Computed values

Pa3Hg (P4/mmm) was studied in r2SCAN, where its nearest neighbours (Pa–Hg) equals 3.18 Å and its nearest neighbours (Pa–Pa) equals 3.18 Å.
Within r2SCAN, TiCoCuGa (F-43m) is found to have a nearest neighbours (Co–Ga) of 2.56 Å, a nearest neighbours (Cu–Ga) of 2.56 Å and a nearest neighbours (Ti–Co) of 2.56 Å.